Calculations on Mg2GeSe4 (I-42m) with r2SCAN+rVV10 yield a vibrational contribution to the entropy at 50 K of 37.1 J/(mol K), a vibrational contribution to the entropy at 100 K of 92.4 J/(mol K), a vibrational contribution to the entropy at 200 K of 181.3 J/(mol K), a vibrational contribution to the entropy at 298 K of 243.6 J/(mol K), a vibrational contribution to the entropy at 600 K of 360.5 J/(mol K) and a vibrational contribution to the entropy at 1000 K of 448.7 J/(mol K).
With PBEsol+DMFT, we obtain for MoV2N (P4/nmm) a Sommerfeld coefficient of 7.572 mJ/(mol K²).
Calculations on SmMn4Co8 (I4/mmm) with DFT-r2SCAN yield an energy above the hull (EAH) of 209 meV atom⁻¹, a DOS at E_F of 0.55 per eV per atom, a γ_bare of 16.9 mJ/(mol K²), a calculated density of 8.11 g/cm³ and a total magnetization excluding 4f moments of 26.28 μB per formula unit.
With r2SCAN+rVV10, we obtain for Hf5P2Te4 (R-3m) an energy above the hull (EAH) of 45 meV atom⁻¹, a cohesive energy of 5.68 eV/atom, a DOS at E_F of 0.24 per eV per atom, a γ_bare of 6.3 mJ/(mol K²), a calculated density of 9.67 g/cm³ and a formation energy per atom including spin-orbit coupling of -1.081 eV/atom.